Computed values

Compound  Symmetry  Theory  Result
Sc₅Au₄In  P4/mmm  r2SCAN  interband ε2 (0.5 eV) 61; interband ε2 (0.75 eV) 24; interband ε2 (1 eV) 14; interband ε2 (1.25 eV) 13; interband ε2 (1.5 eV) 12; interband ε2 (2 eV) 9.3
ScTiCu  P4/nmm  r2SCAN  interband ε2 (0.5 eV) 32; interband ε2 (0.75 eV) 38; interband ε2 (1 eV) 45; interband ε2 (1.25 eV) 33; interband ε2 (1.5 eV) 21; interband ε2 (2 eV) 20
Pd₈AgAl₂  Immm  r2SCAN  interband ε2 (3 eV) 10; interband ε2 (5 eV) 4.5
Ta₄PtSi  P4/mcc  r2SCAN  interband ε2 (3 eV) 19; interband ε2 (5 eV) 11
Zr2NiSi2  C2/m  r2SCAN  interband ε2 (0.5 eV) 47; interband ε2 (0.75 eV) 31; interband ε2 (1 eV) 26; interband ε2 (1.25 eV) 24; interband ε2 (1.5 eV) 23; interband ε2 (2 eV) 20
Zr₂TiNbO  P4/mmm  r2SCAN  interband ε2 (3 eV) 13; interband ε2 (5 eV) 9.4
L12 La3In  Pm-3m  r2SCAN  interband ε2 (0.5 eV) 54; interband ε2 (0.75 eV) 47; interband ε2 (1 eV) 43; interband ε2 (1.25 eV) 40; interband ε2 (1.5 eV) 36; interband ε2 (2 eV) 23
Au₈Ga  I4/mmm  r2SCAN  interband ε2 (0.5 eV) 139; interband ε2 (0.75 eV) 46; interband ε2 (1 eV) 19; interband ε2 (1.25 eV) 11; interband ε2 (1.5 eV) 8.1; interband ε2 (2 eV) 4.9
Sc₂TaN₃  Pnma  r2SCAN  interband ε2 (3 eV) 1.5; interband ε2 (5 eV) 6.9
PtCuGa  P3m1  r2SCAN  interband ε2 (0.5 eV) 5.1; interband ε2 (0.75 eV) 26; interband ε2 (1 eV) 30; interband ε2 (1.25 eV) 14; interband ε2 (1.5 eV) 10; interband ε2 (2 eV) 11
La₃MgN  Pm3̄m  r2SCAN+rVV10  interband ε2 (0.5 eV) 38; interband ε2 (0.75 eV) 17; interband ε2 (1 eV) 8.9; interband ε2 (1.25 eV) 15; interband ε2 (1.5 eV) 20; interband ε2 (2 eV) 16
NbFe  Pm-3m  r2SCAN  interband ε2 (0.5 eV) 29; interband ε2 (0.75 eV) 32; interband ε2 (1 eV) 38; interband ε2 (1.25 eV) 42; interband ε2 (1.5 eV) 33; interband ε2 (2 eV) 19
YZrPt₆  P4/mmm  r2SCAN  interband ε2 (0.5 eV) 10; interband ε2 (0.75 eV) 11; interband ε2 (1 eV) 8.5; interband ε2 (1.25 eV) 17; interband ε2 (1.5 eV) 16; interband ε2 (2 eV) 37
Ba₃AgIn₂  Cmmm  r2SCAN  interband ε2 (0.5 eV) 31; interband ε2 (0.75 eV) 32; interband ε2 (1 eV) 29; interband ε2 (1.25 eV) 29; interband ε2 (1.5 eV) 17; interband ε2 (2 eV) 14
La₆Mg₂CoN  I4/m  r2SCAN  interband ε2 (0.5 eV) 63; interband ε2 (0.75 eV) 45; interband ε2 (1 eV) 27; interband ε2 (1.25 eV) 21; interband ε2 (1.5 eV) 22; interband ε2 (2 eV) 16
Mg₄Pd₂In₃  C2/m  r2SCAN  interband ε2 (0.5 eV) 86; interband ε2 (0.75 eV) 58; interband ε2 (1 eV) 40; interband ε2 (1.25 eV) 29; interband ε2 (1.5 eV) 28; interband ε2 (2 eV) 19